NpIr2P2 (neptunium iridium phosphide) (#129) by r²SCAN => magnetic moment 0.00 μB per formula unit
Nd2BC (#12) by r2SCAN+rVV10 (remark: 4f moments left out) => magnetic moment 0.00 μB per formula unit
Li2VAlO4 (lithium vanadium aluminum oxide) (#59) by HSE06+D3(BJ) (remark: another spin order may be lower) => magnetic moment 2.0 μB per formula unit
CuIn2S4 (copper indium sulfide) (#186) by PBEsol+D3(BJ) => magnetic moment 0.00 μB per formula unit
Np2N2Se (P-3m1) by r²SCAN => magnetic moment 0.00 μB per formula unit
intermetallic Fe4Rh3Pd2 (#12) by r²SCAN => magnetic moment 16.32 μB per formula unit
NaLiCdGe (Pnma) by r²SCAN => magnetic moment 0.00 μB per formula unit
Lu3AlO6 (lutetium aluminum oxide) (#148) by r2SCANh => magnetic moment 0.00 μB per formula unit
BaPd2SnAs (barium palladium tin arsenide) (#139) by r²SCAN => magnetic moment 0.00 μB per formula unit
tetradymite Bi2Te2S by rev-vdW-DF2 => magnetic moment 0.00 μB per formula unit
HfW4O12 (P-1) by r2SCAN+U => magnetic moment 0.00 μB per formula unit
Pb3MoO6 (lead molybdenum oxide) (#2) by r²SCAN => magnetic moment 0.00 μB per formula unit
Pd2CrNiO4 (P2/m) by PBEsol (remark: doubtful; another spin order may be lower) => magnetic moment 3.91 μB per formula unit
intermetallic CoAu2Ni2 (#107) by HSE06 (remark: another spin order may be lower) => magnetic moment 3.8 μB per formula unit
K3Cu2MgCl9 (potassium copper magnesium chloride) (#164) by r²SCAN => magnetic moment 0.00 μB per formula unit
Zn2HfGeO6 (P21/c) by r²SCAN => magnetic moment 0.00 μB per formula unit
Cu32Cd15MnO64 (copper cadmium manganese oxide) (#82) by r2SCAN+U (remark: the magnetic order is undecided) => magnetic moment 5.00 μB per formula unit
C14H14Cl2CuN2O (#4) by r2SCAN+rVV10 => magnetic moment 0.00 μB per formula unit
AgBiI4 (silver bismuth tetraiodide) (#10) by r2SCAN+rVV10 => magnetic moment 0.00 μB per formula unit
La2Rh4P3 (lanthanum rhodium phosphide) (#119) by r²SCAN => magnetic moment 0.00 μB per formula unit
intermetallic Fe5Co2 (#12) by PBEsol => magnetic moment 16.04 μB per formula unit
VMn2Fe5 (I4/mmm) by r²SCAN => magnetic moment 16.57 μB per formula unit
MgAl2Se4 (Pm) by r2SCANh => magnetic moment 0.00 μB per formula unit
ReGaGe (rhenium gallium germanide) (#107) by r²SCAN => magnetic moment 0.00 μB per formula unit